Q: What does r²SCAN+rVV10 give for Tl2PbHfSe4 (C2/c)?
A: The energy separation between the two highest valence bands is 0.81 eV.

Q: What does DFT-PBEsol give for FeAuSb4 (P2/m) (under biaxial strain of +3% in the (001) plane)?
A: The average DOS within approximately ±0.2 eV of the Fermi level is 0.610 states/eV per atom, the strain energy per atom is 21.89 meV/atom and the mean biaxial stress (tension positive) is 4.847 GPa.